Calculated properties

C12H10N2S2Sn in P-1 / r²SCAN+rVV10 / heat of formation 0.10 eV atom⁻¹
Ti3Ir2Cu in P-3m1 / RPA@r²SCAN / heat of formation -0.66 eV atom⁻¹
trigonal Hf2S4Se2Ti in P3m1 / r²SCAN+D3(BJ) / heat of formation -1.65 eV atom⁻¹
triclinic Cl4Hg2InTl in P1 / r²SCAN+rVV10 / heat of formation -0.94 eV atom⁻¹
cubic Pt4SnU in F-43m / MACE-MPA-0 (machine-learned potential) / heat of formation -0.54 eV atom⁻¹
zircon-type CeO4V / PBE0 / heat of formation -3.19 eV atom⁻¹
tetragonal BiCoO6Y in P4/nmm / r²SCAN+U+rVV10 / heat of formation -1.55 eV atom⁻¹
monoclinic FeO3Rh in C2/m / r²SCAN+U / heat of formation -1.30 eV atom⁻¹